First-principles data

HSE06+D3 predicts that HgAu2GeSe3S [No. 8] has a unit cell volume (16 atoms) of 379.0 Å³.

r²SCAN+rVV10 gives LiBi2InTe4 [R-3m] a unit cell volume (hexagonal axes) of 749.5 Å³ and a number of formula units Z of 3.

DFT (r2SCAN) gives W5Al2C3 [No. 166] a unit cell volume (hexagonal axes, 30 atoms) of 382.3 Å³.

hybrid DFT (HSE06) gives MgSn3 [P4/mmm] a unit cell volume of 102.3 Å³ and a number of atoms in the cell of 4.